| Formula | Space group | Functional | Result |
|---|---|---|---|
| Y2AuCuSi2 | P-6m2 | PET-MAD-S 1.6 (machine-learned potential) | unit-cell volume (6 atoms) 118.4 Å³ |
| triclinic GeMg4N8Si2Sn | #1 | DFT (PBEsol) | unit-cell volume 187.2 Å³; number of formula units Z 1 |
| monoclinic Cd3HgSSe2Te | #8 | HSE03 | unit-cell volume (16 atoms) 476.1 Å³; volume per atom 29.75 Å³ |
| monoclinic PdTe6Th2 | #12 | r2SCAN+rVV10 | unit-cell volume (18 atoms) 582.1 Å³; volume per atom 32.34 Å³ |
| hexagonal Be2Hf | #191 | hybrid DFT (HSE06) | unit-cell volume 38.97 Å³; number of atoms in the cell 3; volume per atom 12.99 Å³ |
| tetragonal Nd4SbTe3 | #139 | r2SCAN+rVV10 | unit-cell volume 512.3 Å³; number of atoms in the cell 16; volume per atom 32.02 Å³ |
| wurtzite-derived zinc silicon nitride | - | optB88-vdW | unit-cell volume (Z = 4) 168.0 Å³; volume per atom 10.50 Å³ |
| orthorhombic Al10Fe2Sc | #63 | DFT (PBE) | unit-cell volume 793.5 Å³; number of atoms in the cell 52 |
| rhombohedral Cd3MgS2Se2 | #160 | hybrid DFT (HSE06) | unit-cell volume (hexagonal axes) 636.3 Å³; number of atoms in the cell 24 |
| monoclinic C2PbSnTi4 | #10 | DFT (LDA) | unit-cell volume 117.9 Å³; number of atoms in the cell 8; volume per atom 14.73 Å³ |
| monoclinic Al2Au4Sr3 | #12 | DFT (r2SCAN) | unit-cell volume 449.3 Å³; number of formula units Z 2 |
| Au2HgSiS3Te | Cm | DFT (r2SCAN) | unit-cell volume 405.9 Å³; number of atoms in the cell 16 |